Computed values

ScGaN₂ (space group P2/m) | r²SCAN | average nearest-neighbor distance at the 6-coordinate Ga site: 2.162 Å